Simulation summary

Cu3N [Pm-3m], Zn on Cu's site / r²SCAN with HSE06 band edges / (0/+) level relative to the valence band maximum 0.85 eV / (0/+) level's depth below the conduction band minimum 0.02 eV